Sr2PO3N in Pnma, Li on Sr's site, site 4c at 0.16 0.25 0.58 by r2SCAN with HSE06 band edges (remark: further charges may be stable) → unpaired electrons (charge 0) 1, unpaired electrons (charge -1) 0.00
MgCdZnS3 in Cm, no. 8 by PET-OMAD-S (machine-learned potential) → lowest optical phonon at the zone centre (negative if imaginary) 62.84 cm⁻¹, mean lattice thermal conductivity at 300 K 9.048 W/(m K), mean lattice thermal conductivity at 300 K with a single isotope of each element 9.294 W/(m K)